Simulation summary

Q: What does r2SCAN meta-GGA give for Au6RhZn12 [R-3m, No. 166]?
A: The average net Bader charge per Rh atom is -0.45 e, the average net Bader charge per Au atom is -0.62 e and the average net Bader charge per Zn atom is 0.35 e.

Q: What does r2SCAN meta-GGA give for La2NiP2Pt [P-6m2, No. 187]?
A: The (ρλ)_max (worst transport axis) is 60.5 ×10⁻¹⁶ Ω m².

Task: estimate the HSE06 hybrid DFT result for N on O's site in Ruddlesden-Popper Ba2SnO4 [I4/mmm] (site 4c at 0 0.5 0).
Answer: charge-state transition level (+/0) referenced to the VBM 0.95 eV, charge-state transition level (+/0) under the CBM 3.42 eV, charge-state transition level (0/-) referenced to the VBM 2.21 eV and charge-state transition level (0/-) under the CBM 2.16 eV

Task: estimate the r2SCAN meta-GGA result for Al3LaPd2RhY2 [Amm2, No. 38] (uniaxial strain ε = +3% along [001]).
Answer: calculated energy gap 0.00 eV

Task: estimate the r²SCAN with spin–orbit coupling result for CB electrons in minyulite (KAl2(PO4)2F·4H2O).
Answer: thermopower S with 1e+18 carriers/cm³ at 900 K -561 μV K⁻¹, thermopower S with 1e+19 carriers/cm³ at 900 K -364 μV K⁻¹ and thermopower S with 1e+20 carriers/cm³ at 900 K -178 μV K⁻¹

Q: What does r²SCAN+rVV10 give for C9H14CdN3NaO10 [P-1, No. 2]?
A: The zz component of the Na electric-field-gradient tensor in its principal axis system is 0.74 ×10²¹ V/m², the sodium electric field gradient (EFG) asymmetry parameter is 0.80, the magnitude of the Na quadrupole coupling constant is 1.85 MHz, the highest ν_NQR(Na) is 1.02 MHz, the zz component of the Cd electric-field-gradient tensor in its principal axis system is 5.90 ×10²¹ V/m² and the cadmium electric field gradient (EFG) asymmetry parameter is 0.97.

Task: estimate the HSE06 hybrid DFT result for interstitial Be (Be_i) diffusion in ordered zincblende Si0.5Ge0.5 [F-43m, No. 216] (charge state +2).
Answer: 3D migration energy barrier Em 0.06 eV

Q: What does vdW-DF2 give for Ca2Zn3S4Se [I-4m2]?
A: The mean atomic volume is 26.2 A^3/atom.

Task: estimate the HSE06 hybrid DFT result for AgPd2Sc3 [P4/mmm, No. 123].
Answer: calculated energy gap 0.00 eV

Q: What does r2SCAN meta-GGA give for ScZrNS [R3m]?
A: The plasma energy ħω_p is 1.87 eV, the rms Fermi velocity ⟨v_F²⟩^(1/2) is 3.58 ×10⁵ m/s, the ρ·λ is 52.8 ×10⁻¹⁶ Ω m², the minimum unscreened plasma frequency is 1.43 eV, the largest intraband plasma frequency is 2.05 eV and the product of resistivity and electron mean free path along the most favourable axis is 44.6 ×10⁻¹⁶ Ω m².

Task: estimate the HSE06 hybrid DFT result for As2Ga3N [P3m1, No. 156].
Answer: lowest optical phonon frequency at Γ (imaginary shown as negative) 57.86 cm⁻¹

Q: What does r²SCAN+rVV10 give for Cl4K2Sn [Cmmm, No. 65]?
A: The E_above_hull is 48 meV per atom, the cohesion energy is 3.31 eV per atom, the crystal density is 2.37 g/cc and the energy of formation including the spin-orbit interaction is -1.794 eV per atom.